Q: What does r²SCAN+rVV10 give for PtIn₂Te₂Se₂ (P-3m1, No. 164)?
A: The net magnetic moment is 0.00 μB/formula unit.

Task: estimate the r²SCAN result for BaHgIn (Imm2).
Answer: total spin moment per formula unit 0.00 μB

Task: estimate the r²SCAN+U result for alpha-quartz-type ferric phosphate.
Answer: M_tot 0.00 μB per formula unit

Q: What does r²SCAN give for potassium magnesium phosphate (Pna2₁, No. 33)?
A: The net moment is 0.00 μB/formula unit.

Q: What does PBEsol give for LaBe2H7 (Cm)?
A: The total magnetic moment is 0.00 μB per formula unit.

Q: What does r²SCAN give for V3Cr2GaSn2 (I4/m)?
A: The magnetic moment is 1.81 μB per formula unit.

Task: estimate the r²SCAN+rVV10 result for Sn2NbTe6 (P1).
Answer: total magnetic moment 0.00 μB/formula unit

Task: estimate the r²SCAN result for Na₂CuFe₃O₈ (C2/m, No. 12).
Answer: magnetic moment 7.0 μB per formula unit

Q: What does r²SCAN+rVV10 give for Ag2SeO4 (Fddd)?
A: The magnetic moment is 0.00 μB/formula unit.

Q: What does r²SCAN+D4 give for CuRhTe₄ (P2/m, No. 10)?
A: The magnetic moment is 0.00 μB/formula unit.

Q: What does PBEsol give for Li4CoN2 (Immm) (remark: another spin order may be lower)?
A: The M_tot is 1.37 μB per formula unit.

Task: estimate the PBEsol+SOC result for VPd₆In (P4/mmm, No. 123).
Answer: net moment 0.38 μB/formula unit

Q: What does r²SCAN give for magnesium metaphosphate (C2/c, No. 15)?
A: The total magnetic moment is 0.00 μB/formula unit.

Q: What does r²SCAN+rVV10 give for HgCd₃Te₄ (Pmn2₁, No. 31)?
A: The M_tot per f.u. is 0.00 Bohr magnetons.

Task: estimate the r²SCAN result for PrSbTe (P4/nmm, No. 129) (remark: doubtful: the cell isn't fully relaxed; other calculations of this phase find no net moment).
Answer: net moment per formula unit 1.99 μB

Q: What does PBE give for FePtNi₂ (Pmma, No. 51) (remark: another spin order may be lower)?
A: The total spin moment is 4.72 μB per formula unit.

Q: What does r²SCAN give for Ca₄MgZn(AsO₄)₄·4H₂O (P-1, No. 2)?
A: The total spin moment per formula unit is 0.00 μB.

Q: What does HSE06 give for RaBa2WO6 (I4/m)?
A: The net moment is 0.00 μB/formula unit.

Task: estimate the HSE06 result for Co₂PtNiCu₄ (P3m1, No. 156) (remark: another spin order may be lower).
Answer: magnetic moment 4.76 μB per formula unit

Q: What does PBEsol give for RhNi₆Au (P4/mmm, No. 123) (remark: another spin order may be lower)?
A: The M_tot is 4.55 μB per formula unit.

Task: estimate the r²SCAN result for cesium tetrabromozincate (Pnma, No. 62).
Answer: magnetic moment per formula unit 0.00 μB

Task: estimate the r²SCAN result for FeSn₄ (P4/mmm, No. 123).
Answer: net moment per formula unit 0.00 μB

Q: What does PBEsol give for BaSb₂Te (P4/mmm, No. 123)?
A: The magnetic moment is 0.00 μB/formula unit.

Task: estimate the LDA result for Ti7Cu3Al4 (P4mm).
Answer: magnetic moment 0.00 μB/formula unit